Computed values

hexagonal MnP2W (P63/mmc) by r²SCAN -> elastic stiffness C11 254 GPa, elastic stiffness C12 52.3 GPa, elastic stiffness C13 111 GPa, elastic stiffness C33 325 GPa, elastic stiffness C44 172 GPa
monoclinic Cu2MgSe3SiTe (Cm) by r²SCAN -> elastic stiffness C46 -0.7 GPa
Ba8IrAgAu2 (P2/m) by r²SCAN -> elastic stiffness C11 22.7 GPa, elastic stiffness C12 11.4 GPa, elastic stiffness C13 17.8 GPa, elastic stiffness C22 28.9 GPa, elastic stiffness C23 15.7 GPa
La4Ge2SeS (P2/m) by r²SCAN+rVV10 -> elastic stiffness C11 111 GPa, elastic stiffness C12 34.8 GPa, elastic stiffness C13 45.5 GPa, elastic stiffness C22 111 GPa, elastic stiffness C23 50.5 GPa, elastic stiffness C33 98.8 GPa
Ta2FeB2 (P4/mbm) by r²SCAN -> elastic stiffness C11 456 GPa, elastic stiffness C12 143 GPa, elastic stiffness C13 204 GPa, elastic stiffness C33 447 GPa, elastic stiffness C44 242 GPa, elastic stiffness C66 198 GPa
orthorhombic MgO5Ti2 (Cmc21) by r²SCAN -> elastic stiffness C44 74.3 GPa, elastic stiffness C55 103 GPa, elastic stiffness C66 45.6 GPa
orthorhombic C2FeY (Amm2) by r²SCAN -> elastic stiffness C11 217 GPa, elastic stiffness C12 50.9 GPa, elastic stiffness C13 77.3 GPa, elastic stiffness C22 390 GPa, elastic stiffness C23 132 GPa, elastic stiffness C33 309 GPa
monoclinic N4ScTi2Zr (P2/m) by r²SCAN -> elastic stiffness C11 506 GPa, elastic stiffness C12 139 GPa, elastic stiffness C13 153 GPa, elastic stiffness C22 487 GPa, elastic stiffness C23 155 GPa, elastic stiffness C33 477 GPa
hexagonal HfMnSi (P-62m) by r²SCAN -> elastic stiffness C11 252 GPa, elastic stiffness C12 62.6 GPa, elastic stiffness C13 103 GPa, elastic stiffness C33 227 GPa, elastic stiffness C44 125 GPa
tetragonal ordered Mg0.8Zn0.2Pt3 (P4/mmm) by r²SCAN -> elastic stiffness C11 284 GPa, elastic stiffness C12 173 GPa, elastic stiffness C13 174 GPa, elastic stiffness C33 287 GPa, elastic stiffness C44 111 GPa, elastic stiffness C66 110 GPa
monoclinic ordered Mg0.5Zn1.5Al (C2/c) by r²SCAN -> elastic stiffness C44 37.2 GPa, elastic stiffness C55 36.7 GPa, elastic stiffness C66 26.5 GPa, elastic stiffness C15 4.7 GPa, elastic stiffness C25 -8.5 GPa, elastic stiffness C35 -0.7 GPa
HfVSi2O7 (C2) by r²SCAN+U -> elastic stiffness C44 106 GPa, elastic stiffness C55 99.4 GPa, elastic stiffness C66 70.8 GPa, elastic stiffness C15 -13.5 GPa, elastic stiffness C25 37.2 GPa, elastic stiffness C35 17.2 GPa